At the r2SCAN+U level, rhombohedral Ga2AlCrO6 (R3, rhombohedral) (at 300 K) shows a frequency below which heat is carried (50%) of 88 cm-1 and a frequency below which heat is carried (90%) of 188 cm-1.